crystal & space group & system & method & remark & result \\
\hline
Cu2GaBS4 & I-4 & at 300 K & r2SCAN & - & lattice thermal conductivity (a) 6.7 W/(m K); lattice thermal conductivity (b) 6.7 W/(m K); lattice thermal conductivity (c) 7.2 W/(m K) \\
delta-elemental chromium & - & at T = 600 K & r2SCAN & metallic, and in good metals electrons carry most of the heat; by r2SCAN, their part is 34 W/(m K) at 300 K; the lattice part leaves out scattering by electrons, so may be too high & lattice thermal conductivity 50 W/(m K); isotopically pure lattice thermal conductivity 55 W/(m K); lattice thermal conductivity in 100 nm grains 33 W/(m K); lattice thermal diffusivity 14 mm²/s; isochoric heat capacity 3.50 MJ/(m³ K); heat capacity weighted anharmonic linewidth percent of frequency 0.22 \\